At the r²SCAN level, ytterbium ruthenium germanide (YbRu2Ge2) [I4/mmm] shows an electronic density of states N(EF) with SO coupling of 1.60 per eV per atom. At the r2SCAN+SOC level, C8H2O4Br4 [C2/m] shows a r2SCAN-calculated gap including spin-orbit effects of 3.63 eV. At the r2SCAN+rVV10 level, amorphous 66.7SiO2–16.7K2O–16.7P2O5 (mol%) (remark: a learned potential made the glass) shows a harmonic specific heat at 100 K of 0.319 kJ/(kg K), a harmonic specific heat at 150 K of 0.452 kJ/(kg K), a harmonic specific heat at 200 K of 0.562 kJ/(kg K), a harmonic specific heat at 250 K of 0.652 kJ/(kg K), a harmonic specific heat at 300 K of 0.728 kJ/(kg K) and a harmonic specific heat at 400 K of 0.844 kJ/(kg K). According to r²SCAN, a random substitutional alloy of Cr1.5Fe1.5C [Pnma] has a ΔH_mix of 37.1 meV per atom, a symmetric Margules parameter W of 0.198 eV per shared site, a net spin magnetic moment per atom of 0.77 Bohr magnetons per atom, a mass density of 7.43 g/cm³ and a deviation from Vegard's law, (V − V_Vegard)/V_Vegard of 0.3 %.